Simulation summary

r2SCAN+rVV10 gives RbTl2SF [P21/m] a formation energy per atom of -1.33 eV per atom. HSE06 gives Ba2TlSbO6 [Fm-3m] (-4.5% biaxial strain in the (001) plane, other dimensions held) a ⟨d$_{NN}$⟩ of 2.130 Å, a shortest bond length from Tl to its first coordination sphere of 2.091 Å and a maximum first-shell bond length around thallium of 2.235 Å. BEEF-vdW predicts that monoclinic SnSeTe [#12] (remark: doubtful: it relaxed to a cell whose proportions differ from the given one's by over 8%) has a formation energy per atom of -0.19 eV per atom. HSE06 gives the (0001) surface of Ba6PtRu2O12Cl2 [P-3m1] (ending in Cl over Ba, from the bulk band edges) a valence band maximum below the vacuum level of 5.36 eV. r²SCAN gives CaAgIn3 [P21/m] an Ag 4d PDOS per atom integrated over occupied states of 9.7, an E$_{F}$-referenced center of mass of the occupied Ag 4d partial DOS of -5.50 eV, an In 5s PDOS per atom integrated over occupied states of 1.3, an E$_{F}$-referenced center of mass of the occupied In 5s partial DOS of -5.48 eV, an In 5p PDOS per atom integrated over occupied states of 2.3 and an E$_{F}$-referenced center of mass of the occupied In 5p partial DOS of -2.89 eV. r2SCAN+rVV10 predicts that orthorhombic ErBiS$_{3}$ [#62] has a D$_{calc}$ of 6.93 g cm⁻³. r²SCAN predicts that trigonal CsKNaSb [#164] (-1.5% strain applied along the [11$\bar{2}$0] axis) has a wavenumber of the lowest-lying optical phonon at the Brillouin zone centre (negative if imaginary) of 35.51 1/cm. r2SCAN, for the best-conducting or the mean polarisation gives Ta4GaC3 [P63/mmc] (wavelength: 633, thickness: 10) (remark: above a zero of ε1 at 0.94 eV that is too damped to count) a ħω_p of the lowest plasmon (most conductive polarisation or polarisation average) of 22.52 eV. r2SCAN with HSE06 band edges gives an Al dopant on a Hf site (Al$_{\mathrm{Hf}}$) in monoclinic Hf$_{3}$O$_{3}$N$_{2}$ [#8] (Wyckoff position 2a (0, 0, 0)) (remark: further charges may be stable) a (-/0) level relative to the valence band maximum of 0.48 eV and a (-/0) level's depth below the conduction band minimum of 3.94 eV. r2SCAN shifted to the HSE06 gap gives monoclinic TmAcW$_{2}$N$_{6}$ [#15] a refractive index n (λ → ∞) of 2.54, a high-frequency dielectric constant of 6.45, a refractive index at 589 nm of 2.68, an optical birefringence (λ → ∞) of 0.130, an optical anisotropy Δn (589 nm) of 0.144 and an Abbe no. of 14. r²SCAN predicts that orthorhombic Zr$_{3}$PdPt$_{2}$In$_{2}$Ga(010) [#38] (half a plane of ZrPdGa termination above In) has an E$_{vac}$ − E$_{F}$ of 4.14 eV. r²SCAN predicts that tetragonal Ru$_{2}$ZrSn [#123] (remark: metallic, and in good metals electrons carry most of the heat) has a B/G of 2.04, a longitudinal wave velocity of 5.73 km s⁻¹, a transverse speed of sound of 3.12 km s⁻¹, a Debye velocity of 3.48 km s⁻¹, a Debye temperature θ$_{D}$ of 406 K and a minimum lattice thermal conductivity of 1.0 W m⁻¹ K⁻¹.